At the r2SCAN level, Ti₂Fe₃Si (space group P6₃/mmc) shows a mean Bader charge (Ti) of 1.32 e, a mean Bader charge (Fe) of -0.59 e and a mean Bader charge (Si) of -0.85 e.
At the r²SCAN+U level, Na₂Li₃CoO₄ (space group Pnnm) shows a bulk over shear modulus of 1.60, a longitudinal sound speed of 6.83 km/s, a transverse sound speed of 3.99 km/s, a mean sound speed of 4.43 km/s, a Debye temperature of 603 K and a minimum lattice thermal conductivity of 1.7 W/(m K).
According to r²SCAN+U, CaMg₆MnO₈ (space group P4/mmm) has an energy above hull of 75 meV/atom and a density of 3.75 g/cm³.
At the r2SCAN level, SrCaPb2O6 (space group Pmc21) shows a lowest optical phonon at the zone centre (negative if imaginary) of 58.10 cm⁻¹.